hexagonal ZnNi5 [P6/mmm]
functional: HSE06
remark: doubtful: it includes the strain energy of another functional's geometry
ΔE relative to Cmmm: 221.9 meV atom⁻¹